First-principles data

Compound, Symmetry, Functional, Result
V5Mo4Ni, #123, r2SCAN + spin-orbit coupling, μ_orb of Ni (spins ∥ c) 0.023 μB; orbital moment μL of Ni for spins parallel to the a axis 0.020 μB
Ag2TeSe, #8, r2SCAN+rVV10, density of states at the Fermi energy 0.20 per eV per atom